{"compound": "I-42d CuGaSe2(110) on a P-4m2 InGaP2(112) [zincblende (110)] substrate, lattice match 2", "method": "r2SCAN+rVV10", "interfacial separation energy per unit area [J/m²]": 1.46, "distance between the closest film and substrate atoms [angstrom]": 2.21, "dipole-induced energy shift at the interface [eV]": 0.14}